Within DFT-PBEsol, YAg2Ga2 (space group I4/mmm, tetragonal) (remark: without LO-TO splitting) is found to have an ω_max(Γ) of 195 1/cm. Hg2ZnTe3 (space group Cc, monoclinic) was studied in r2SCAN+rVV10 (remark: without LO-TO splitting), where its ω_max(Γ) equals 178 1/cm.